{"compound": "tetragonal indium gallium nitride InGa2N3", "space_group": "I-4m2, tetragonal", "method": "CHGNet 0.3.0 (machine-learned potential)", "cell volume V [Å³]": 155.6, "number of formula units Z": 2}
{"compound": "trigonal Ta2HfC2Si", "space_group": "P-3m1, trigonal", "method": "DFT (PBEsol)", "unit cell volume (Z = 1) [Å³]": 79.57}
{"compound": "monoclinic AlB3P3As", "space_group": "Pm, monoclinic", "method": "SevenNet-l3i5 (machine-learned potential)", "cell volume (Z = 1) [Å³]": 111.9}
{"compound": "CsLu3Cu2Te6", "space_group": "C2/m", "method": "r²SCAN+rVV10", "unit-cell volume [Å³]": 739.7, "number of atoms in the cell": 24, "volume per atom [Å³]": 30.82}